Simulation summary

Formula & Space group & Case & Functional & Remark & Result \\
\hline
Rb$_{2}$H$_{7}$P$_{3}$O$_{9}$ & P$\bar{1}$, triclinic & - & r²SCAN & - & shortest H–O distance 1.00 angstrom; shortest H–P distance 1.40 angstrom; shortest P–O distance 1.49 angstrom; shortest Rb–O distance 2.87 angstrom \\
RuCoSi$_{4}$ & R$\bar{3}$m, rhombohedral & at 20 GPa & GGA-PBEsol & - & D(E) averaged from about 0.4 eV below to about 0.4 eV above E$_{F}$ 0.351 states/eV per atom \\
Pd$_{3}$SeS$_{5}$ & P3m1, trigonal & - & rVV10 & - & E$_{form}$ -0.3 eV/atom \\
TlLaO3 & P63cm & - & HSE & - & theoretical minimum direct band gap 2.47 eV; theoretical band gap in the presence of spin-orbit coupling 2.42 eV \\
ScPdGa & Pnma, orthorhombic & (001) slab, 7.5 Å thick layer & SOGGA & doubtful: it includes the strain energy of another functional's geometry & surface energy γ 2.0 J/m^2 \\
AgPd$_{3}$Te$_{6}$ & R3, rhombohedral & - & r2SCAN+rVV10 & - & σ$_{abs}$/V for a small spherical nanoparticle in water at λ = 400–700 nm 20 μm²/μm³; σ$_{abs}$/V for a small spherical nanoparticle in water at λ = 700–1350 nm 4.5 μm²/μm³ \\
BaLaAuSeS$_{2}$ & Cmcm, orthorhombic & strontium on the gold site ($\mathrm{Sr_{Au}}$), at the chemical potential limit most favorable to the defect & r2SCAN+rVV10 with HSE06 band edges & - & formation energy (charge +1, Fermi level at VBM) 2.29 eV; formation energy (charge -1, Fermi level at VBM) 6.22 eV \\
NaZrO$_{3}$ & C2/m, monoclinic & - & HSE & - & mean atomic volume 13 Å^3/atom \\
Ni$_{2}$AgZn$_{3}$ & P4/mmm, tetragonal & - & r²SCAN & - & reflectance (λ = 450 nm) 39 %; reflectance (λ = 550 nm) 54 %; reflectance (λ = 633 nm) 66 %; reflectance (λ = 650 nm) 67 % \\
La$_{2}$OSe$_{2}$ & Pnma, orthorhombic & (100) slab, Se termination above La, from the bulk band edges & HSE & - & E$_{vac}$ − E$_{VBM}$ 5.0 eV \\
Nb2MoIr & Fm-3m & - & r²SCAN & - & E$_{form}$ -0.3 eV/atom \\
K$_{2}$TbIO$_{6}$ & Fm$\bar{3}$m, cubic & - & HSE & 4f levels left out & theoretical bandgap 4.2 eV \\
MoIr$_{2}$Co & Ama2, orthorhombic & - & r²SCAN & - & mean atomic volume 14 Å^3/atom \\
Li8Mn2Pa2O11 & P1 & - & r2SCAN+U & - & average Bader volume of Li 3.2 Å3; average Bader volume of Mn 10.4 Å3; average Bader volume of Pa 16.9 Å3; average Bader volume of O 16.0 Å3 \\
WRu$_{2}$Cu & Fm$\bar{3}$m, cubic & - & GGA-PBEsol & - & E$_{form}$ 0.1 eV/atom \\
Nb$_{3}$P & P4$_{2}$/n, tetragonal & - & r²SCAN & metallic, and in good metals electrons carry most of the heat & κ$_{e}$ at room temperature (Wiedemann–Franz, PBEsol) 5.0 W/(m K); B/G ratio 2.64; longitudinal elastic wave velocity (v$_{l}$) 6.26 km/s; transverse sound velocity 3.14 km/s; average sound velocity 3.53 km/s; Debye temperature (Θ$_{D}$) 413 K; glass limit of κ$_{lat}$ 1.1 W/(m K) \\
LiBi$_{2}$MnO$_{6}$ & R3, rhombohedral & - & r2SCAN+U & - & average electron effective mass 7.20 mₑ \\
TiIn & P4/mmm, tetragonal & - & r²SCAN & - & In quadrupolar coupling magnitude 244 MHz; highest zero-field quadrupole resonance frequency of the In nuclei 40.4 MHz \\
C$_{18}$H$_{34}$CoN$_{4}$O$_{14}$ & P$\bar{1}$, triclinic & - & r2SCAN+rVV10 & - & shear modulus 7.4 GPa; tensile modulus 19.6 GPa; Poisson ratio 0.32; density 1.59 g cm⁻³; bulk modulus −V(∂P/∂V) 16.2 GPa; universal anisotropy index A^U 1.9 \\
Zn$_{3}$Cr$_{4}$(PO$_{4}$)$_{6}$ & P$\bar{1}$, triclinic & - & r2SCAN+U & - & average Bader volume of Zn 9.7 Å3; average Bader volume of Cr 7.7 Å3; average Bader volume of P 2.7 Å3; average Bader volume of O 13.3 Å3 \\
Sc$_{2}$MnZn$_{3}$ & P6$_{3}$/mmc, hexagonal & - & r²SCAN & - & CIE 1976 lightness 79; a* coordinate in CIELAB color space 2; CIELAB b* (+ yellow, − blue) 9; CIELAB chroma C* 9 \\
HgZnTe$_{2}$ & P$\bar{4}$m2, tetragonal & holes in the valence band & HSE06 + spin-orbit coupling & - & Seebeck coefficient at 900 K and a carrier concentration of 1e+18 cm⁻³ 462 μV K⁻¹; Seebeck coefficient at 900 K and a carrier concentration of 1e+19 cm⁻³ 388 μV K⁻¹; Seebeck coefficient at 900 K and a carrier concentration of 1e+20 cm⁻³ 210 μV K⁻¹; Seebeck coefficient at 900 K and a carrier concentration of 1e+21 cm⁻³ 79 μV K⁻¹ \\
Y$_{3}$RhGe$_{2}$ & Pnma, orthorhombic & - & r²SCAN & - & E$_{form}$ -1.0 eV/atom \\
Ag$_{6}$Se$_{2}$S & C2/c, monoclinic & - & r2SCAN shifted to the HSE06 gap & - & RI at 589 nm (49° from the c axis) 3.16; refractive index at 589 nm in a direction 37° from the a axis 3.36; refractive index along the b axis at 589 nm 3.48 \\
In$_{6}$AlP$_{6}$Sb & R3m, rhombohedral & neutral indium-site vacancy ($\mathrm{V_{In}}$) (site 3 of 6), 42-atom cell, chemical potentials of the pure elements & r2SCAN+D3(BJ)-ATM & doubtful: it includes the strain energy of another functional's geometry & E$_{form}$ 1.5 eV \\
MgCd$_{2}$S$_{2}$Se & Imm2, orthorhombic & - & DD-r2SCANH & - & theoretical bandgap 3.1 eV \\
Sr$_{4}$Sn$_{4}$O$_{11}$ & P1, triclinic & electrons as charge carriers & HSE06 + spin-orbit coupling & - & max. power factor/τ (T = 300 K) 13 ×10¹⁰ W/(m K² s); max. power factor/τ (T = 600 K) 31 ×10¹⁰ W/(m K² s); max. power factor/τ (T = 900 K) 41 ×10¹⁰ W/(m K² s) \\
C9H10Br2O & P-1 & - & r2SCAN+rVV10 & - & B$_{0}$ 13 GPa \\
TiV$_{2}$O$_{4}$ & Fd$\bar{3}$m, cubic & calculated at 600 K & r2SCAN+U & - & cubic force at classical thermal amplitudes (% of harmonic) 25; four-phonon scattering as a percentage of all scattering of heat-carrying phonons 14; coherence contribution to lattice thermal conductivity in percent 6 \\
Ca$_{2}$HfO$_{4}$ & Pbca, orthorhombic & - & r²SCAN & - & B$_{0}$ 137 GPa \\
KSr$_{3}$Ti$_{2}$Ta$_{2}$O$_{12}$ & P4/mmm, tetragonal & - & r2SCAN, from the Fermi surface & - & average plasma frequency ω$_{p}$ 2.50 eV \\
SrRu$_{2}$GeAs & I4mm, tetragonal & ε$_{biax}$ = +2% in the (001) plane & PET-OMat-S (machine-learned potential) & - & ΔE vs. the undeformed cell 10.96 meV atom⁻¹; ⟨σ$_{∥}$⟩ (tension positive) 4.417 GPa \\